crystal  space group  functional  result
Sr4GeAs4  P-43n  r²SCAN with spin–orbit coupling  valence spin splitting 0.00 meV; conduction spin splitting 0.00 meV
Ba$_{2}$HgS$_{3}$  Pnma  r²SCAN with spin–orbit coupling  valence spin splitting 0.00 meV; valence spin splitting coefficient α 0.00 eV Å; conduction spin splitting 0.00 meV; conduction spin splitting coefficient α 0.00 eV Å
BaMgSiS$_{4}$  P2$_{1}$/m  r²SCAN with spin–orbit coupling  valence spin splitting 0.00 meV; valence spin splitting coefficient α 0.00 eV Å; conduction spin splitting 0.00 meV; conduction spin splitting coefficient α 0.00 eV Å
MgO  P6$_{3}$mc  r²SCAN with spin–orbit coupling  valence spin splitting 0.00 meV; conduction spin splitting 0.00 meV
K$_{3}$Ca$_{2}$SbO$_{6}$  C2/m  r²SCAN with spin–orbit coupling  valence spin splitting 0.00 meV; valence spin splitting coefficient α 0.00 eV Å; conduction spin splitting 0.00 meV; conduction spin splitting coefficient α 0.00 eV Å
MgSn$_{2}$Te$_{4}$  C2/m  r²SCAN with spin–orbit coupling  valence spin splitting 0.00 meV; valence spin splitting coefficient α 0.00 eV Å; conduction spin splitting 0.00 meV; conduction spin splitting coefficient α 0.00 eV Å
BaAu$_{2}$SiS$_{4}$  I222  r²SCAN with spin–orbit coupling  valence spin splitting 19 meV; valence spin splitting coefficient α 0.29 eV Å; conduction spin splitting 0.00 meV; conduction spin splitting coefficient α 0.21 eV Å
AuSO$_{4}$  P$\bar{1}$  r²SCAN with spin–orbit coupling  valence spin splitting 0.00 meV; valence spin splitting coefficient α 0.00 eV Å; conduction spin splitting 0.00 meV; conduction spin splitting coefficient α 0.00 eV Å
K$_{9}$Y$_{3}$Si$_{12}$O$_{32}$F$_{2}$  P$\bar{1}$  r²SCAN with spin–orbit coupling  valence spin splitting 0.00 meV; valence spin splitting coefficient α 0.00 eV Å; conduction spin splitting 0.00 meV; conduction spin splitting coefficient α 0.00 eV Å
RbBe$_{2}$F$_{5}$  C2  r²SCAN with spin–orbit coupling  valence spin splitting 26 meV; conduction spin splitting 0.00 meV
RbKNa2Li12Si4O16  I4/m  r²SCAN with spin–orbit coupling  valence spin splitting 0.00 meV; valence spin splitting coefficient α 0.00 eV Å; conduction spin splitting 0.00 meV; conduction spin splitting coefficient α 0.00 eV Å
Cs$_{4}$Sb$_{2}$O$_{5}$  Cm  r²SCAN with spin–orbit coupling  valence spin splitting 0.00 meV; conduction spin splitting 16 meV; conduction spin splitting coefficient α 0.17 eV Å
RhTeI  P2$_{1}$/m  r²SCAN with spin–orbit coupling  valence spin splitting 0.00 meV; valence spin splitting coefficient α 0.00 eV Å; conduction spin splitting 0.00 meV; conduction spin splitting coefficient α 0.00 eV Å
CsSb$_{4}$F$_{13}$  I$\bar{4}$  r²SCAN with spin–orbit coupling  valence spin splitting 0.00 meV; conduction spin splitting 1 meV
SiTeS  P2$_{1}$/c  r²SCAN with spin–orbit coupling  valence spin splitting 0.00 meV; valence spin splitting coefficient α 0.00 eV Å; conduction spin splitting 0.00 meV; conduction spin splitting coefficient α 0.00 eV Å
K$_{2}$Ti$_{2}$Sn$_{2}$O$_{7}$  P$\bar{3}$m1  r²SCAN with spin–orbit coupling  valence spin splitting 0.00 meV; valence spin splitting coefficient α 0.00 eV Å; conduction spin splitting 0.00 meV; conduction spin splitting coefficient α 0.00 eV Å